antifluorite Na₂Te, 4 GPa / HSE06 / computed minimum direct energy gap 3.335 eV
Ca(OH)2 in R-3m / r²SCAN+rVV10 / formation energy from the elements -2.03 eV/atom; vs measured: Ca(OH)2 (portlandite, P-3m1): formation enthalpy -235.8 kcal/mol, or -2.045 eV/atom (298 K)